Q: What does DFT (r2SCAN) give for cubic perovskite PbSnO3?
A: The volume of the unit cell (5 atoms) is 67.69 Å³.

Task: estimate the vdW-DF3-opt2 result for zircon-type BiVO4.
Answer: volume of the unit cell 346.3 Å³ and number of atoms in the cell 24

Task: estimate the hybrid DFT (HSE06) result for α-Cr2Zr.
Answer: volume of the unit cell 352.6 Å³, number of atoms in the cell 24 and volume per atom 14.69 Å³

Task: estimate the DFT (PBE) result for K4RuIrO6 (space group C2).
Answer: volume of the unit cell 345.4 Å³ and number of atoms in the cell 24

Task: estimate the DFT (PBEsol) result for RuAl (space group P4/mmm).
Answer: volume of the unit cell 26.37 Å³ and number of atoms in the cell 2

Q: What does MACE-MPA-0 (machine-learned potential) give for In2GaAsSb2 (space group Imm2, No. 44)?
A: The volume of the unit cell is 381.7 Å³, the number of atoms in the cell is 12 and the volume per atom is 31.81 Å³.

Task: estimate the DFT (PBEsol) result for Ta5W (space group C2/m, No. 12).
Answer: volume of the unit cell 207.2 Å³, number of formula units Z 2 and volume per atom 17.27 Å³

Task: estimate the r2SCAN+U result for NaFeF4 (space group I41md, No. 109).
Answer: volume of the unit cell (24 atoms) 301.9 Å³ and volume per atom 12.58 Å³

Task: estimate the HISS result for TiCu2Si (space group F-43m, No. 216).
Answer: volume of the unit cell 208.0 Å³ and number of atoms in the cell 16

Q: What does DFT (PBEsol) give for Mg4Cd6SeS3Te6 (space group C2, No. 5)?
A: The volume of the unit cell (40 atoms) is 1207 Å³ and the volume per atom is 30.18 Å³.

Q: What does HSE12+SOC give for CsKPtC2 (space group P3m1)?
A: The volume of the unit cell is 135.6 Å³ and the number of atoms in the cell is 5.

Task: estimate the DFT (PBEsol) result for K2LiInAs2 (space group Cmce, No. 64).
Answer: volume of the unit cell 1257 Å³, number of formula units Z 8 and volume per atom 26.18 Å³

Q: What does MACE-MPA-0 (machine-learned potential) give for ScZrRuFe (space group F-43m, No. 216)?
A: The volume of the unit cell (16 atoms) is 264.2 Å³ and the volume per atom is 16.51 Å³.

Task: estimate the r2SCAN+rVV10 result for Be2Zn5S7 (space group R3m, No. 160).
Answer: volume of the unit cell (hexagonal axes) 753.4 Å³ and number of formula units Z 3

Task: estimate the DFT (PBEsol) result for HfZr2MoC4 (space group C2/m, No. 12).
Answer: volume of the unit cell (16 atoms) 189.1 Å³ and volume per atom 11.82 Å³

Q: What does DFT (PBEsol) give for Fe2PdMn6 (space group C2/m, No. 12) (remark: not the ground state; doubtful)?
A: The volume of the unit cell is 197.6 Å³ and the number of atoms in the cell is 18.